Computed values

When HfPtVS6 (P-31c) is calculated with PBEsol+DMFT, the electronic heat capacity coefficient γ is 54.126 mJ/(mol K²).
We ran PBEsol+DMFT on MgTiAuPt (F-43m) and found that its electronic heat capacity coefficient γ is 8.212 mJ/(mol K²).
When the (010) surface of ScTi2N2 (Immm) (8.2 Å film) is calculated with PBEsol+DMFT, the electronic heat capacity coefficient γ is 10.560 mJ/(mol K²).
We ran PBEsol+DMFT on NiCo3B2 (Fmm2) and found that its electronic heat capacity coefficient γ is 31.026 mJ/(mol K²).
When Ba2CuO3 (Immm) is calculated with PBEsol+DMFT, the electronic heat capacity coefficient γ is 1.986 mJ/(mol K²).
When CoPtCuAl5 (P4mm) is calculated with PBEsol+DMFT, the electronic heat capacity coefficient γ is 14.792 mJ/(mol K²).
We ran PBEsol+DMFT on Co3Mo (P63/mmc) (using the Co3Ni cell parameters) and found that its electronic heat capacity coefficient γ is 14.564 mJ/(mol K²).
We ran r2SCAN on Ca2PdAl3 (P63/mmc) and found that its energy above hull is 0.0 meV/atom, its cohesive energy is 3.77 eV/atom, its states at Fermi level is 0.36 per eV per atom, its unenhanced Sommerfeld coefficient is 5.10 mJ/(mol K²) and its density is 3.69 g/cm³.
We ran r2SCAN on Hf4CN3 (Pmmm) and found that its lowest optical phonon at the zone centre (negative if imaginary) is 106.4 cm⁻¹, its mean linear thermal expansion coefficient at 300 K is 6.011 10⁻⁶/K, its mean Grüneisen parameter at 300 K is 1.810, its heat capacity at constant pressure at 300 K is 158.88 J/(mol K) and its entropy at 298.15 K is 172.80 J/(mol K).
We ran r²SCAN+rVV10, harmonic, at constant volume on Mg3Al2Se6 (R-3m) and found that its harmonic heat capacity at 298 K by r2SCAN is 252 J/(mol K).
We ran PET-MAD, harmonic, at constant volume, on a structure that the potential relaxed and DFT didn't on WCuSi (C2/m) and found that its harmonic heat capacity at 298 K by a learned potential is 67.8 J/(mol K).
When La11Ru3C18 (R-3) is calculated with r2SCAN, the energy above hull is 0.0 meV/atom, the cohesive energy is 6.60 eV/atom, the states at Fermi level is 0.34 per eV per atom, the unenhanced Sommerfeld coefficient is 25.6 mJ/(mol K²) and the density is 6.08 g/cm³.
We ran r2SCAN on TiNb2P (Cmcm) and found that its energy above hull is 56 meV/atom, its cohesive energy is 6.00 eV/atom, its states at Fermi level is 0.52 per eV per atom, its unenhanced Sommerfeld coefficient is 4.84 mJ/(mol K²) and its density is 6.70 g/cm³.
When amorphous Hf78W22 oxide is calculated with r²SCAN+rVV10 (remark: a learned potential made the glass), the vibrational entropy at 300 K is 2.48 k_B per atom and the zero-point energy is 69.9 meV/atom.
When Ti3Ga7 (C2/m) is calculated with r2SCAN, the energy above hull is 16 meV/atom, the cohesive energy is 3.83 eV/atom, the states at Fermi level is 0.44 per eV per atom, the unenhanced Sommerfeld coefficient is 10.3 mJ/(mol K²) and the density is 6.81 g/cm³.
When Sr2CrPt4Ga3 (P-4m2) is calculated with r2SCAN, the energy above hull is 26 meV/atom, the cohesive energy is 4.65 eV/atom, the states at Fermi level is 0.48 per eV per atom, the unenhanced Sommerfeld coefficient is 11.4 mJ/(mol K²), the density is 10.32 g/cm³ and the formation energy with spin-orbit coupling is -0.799 eV/atom.